Calculated properties

B3LYP predicts that m-GaTe (remark: it relaxed far from the starting structure) has a volume of the unit cell (Z = 12) of 1144 Å³.